{"formula": "La6RuZn2", "sg": "Amm2", "xc": "r2SCAN", "electronic density of states at the Fermi level N(EF) [per eV per atom]": 1.02}